Calculated properties

Task: estimate the r2SCAN+rVV10 shifted to the HSE06 gap result for C14H17FN2O2S in P21.
Answer: refractive index at long wavelengths 1.73, electronic permittivity 2.98, refractive index at 589 nm 1.76, birefringence at long wavelengths 0.151, birefringence at 589 nm 0.173 and Abbe number 26

Task: estimate the r2SCAN result for tetragonal iron trialuminide in P42/mnm.
Answer: Frohlich mass (hole) 0.65 m_e and Frohlich mass (electron) 1.0 m_e

Q: What does PBEsol give for orthorhombic B4 Nb3 Ti1 in Pmm2?
A: The volume is 11 Å³ per atom.

Task: estimate the r2SCAN+U result for orthorhombic Mg1 Mo2 O5 in Cmcm.
Answer: distance to the next valence band of its spin 0.00 eV

Task: estimate the r2SCAN+U result for Ca5FeSi6O18 in P-1.
Answer: mean phonon frequency (Ca) 225 cm-1, mean phonon frequency (Fe) 190 cm-1, mean phonon frequency (Si) 593 cm-1 and mean phonon frequency (O) 491 cm-1

Q: What does r2SCAN give for PON in I212121?
A: The electron effective mass is 0.77 electron masses.

Q: What does r2SCAN + SOC give for rhombohedral Co3 S8 in R-3?
A: The magnetic anisotropy constant is 0.033 MJ/m³, the magnetic anisotropy energy is 0.011 meV per magnetic atom and the spin magnetisation is 0.07 T.

Q: What does r2SCAN with HSE06 band edges give for a Sn-on-In substitution in CuPt-ordered InGaP2 in R3m (in the growth that favours it most)?
A: The formation energy with Fermi level in mid gap is -0.06 eV.

Q: What does r2SCAN give for hexagonal Nd1 Tb1 in P63/mmc?
A: The density is 7.46 g/cm³ and the states at Fermi level is 1.17 per eV per atom.

Task: estimate the r2SCAN result for hexagonal C2 Cr4 Ge1 Si1 in P-6m2.
Answer: resistivity times mean free path along worst axis 22.7 ×10⁻¹⁶ Ω m² and spin polarisation of current -31 %

Task: estimate the r2SCAN+rVV10 result for Ra2IBrF2 in P4mm.
Answer: hole mass (in the ab plane) 1.5 m_e and hole mass (along c) 15 m_e

Q: What does r2SCAN+rVV10 give for monoclinic Cl5 H1 Ru1 in C2/c?
A: The hole mass (along b) is 3.2 m_e, the hole mass (along c) is 3.8 m_e and the hole mass (normal to the bc plane) is 50 m_e.

Q: What does r2SCAN give for monoclinic Co1 S4 V2 in C2/m?
A: The quadrupole coupling size (V) is 3.16 MHz and the highest NQR line (V) is 0.631 MHz.

Q: What does r2SCAN + SOC give for electrons in monoclinic Ba1 H2 O4 Sn2 in P21/m?
A: The Seebeck coefficient at 900 K (doping 1e+18 per cm³) is -688 μV/K, the Seebeck coefficient at 900 K (doping 1e+19 per cm³) is -490 μV/K, the Seebeck coefficient at 900 K (doping 1e+20 per cm³) is -296 μV/K and the Seebeck coefficient at 900 K (doping 1e+21 per cm³) is -127 μV/K.

Q: What does PBEsol give for Pd2AuIn4 in C2/m (remark: without LO-TO splitting)?
A: The highest zone-center phonon is 168 cm⁻¹.

Q: What does r2SCAN give for cubic Co1 Cr2 Se4 in Fd-3m?
A: The field gradient's asymmetry (Se) is 0.00.